Computed values

Q: What does WC give for ScTe4 [P4/mcc]?
A: The density of states within about 0.2 eV of the Fermi level is 0.352 states/eV per atom.

Task: estimate the r2SCAN meta-GGA result for monoclinic Ta$_3$S$_4$ [C2/m, no. 12].
Answer: states at Fermi level with spin-orbit coupling 0.42 per eV per atom and cohesive energy with spin-orbit coupling 5.97 eV/atom

Q: What does r2SCAN+rVV10 give for orthorhombic Ba$_2$InTiTe$_5$ [Cmc2$_1$, no. 36]?
A: The mean Bader charge (Ba) is 1.41 e, the mean Bader charge (In) is 0.79 e, the mean Bader charge (Ti) is 1.46 e and the mean Bader charge (Te) is -1.01 e.

Task: estimate the r2SCAN meta-GGA result for Ca3PbS4 [Pmmm].
Answer: hole mass (along b) 0.19 m_e, hole mass (along c) 0.68 m_e and hole mass (along a) 1.1 m_e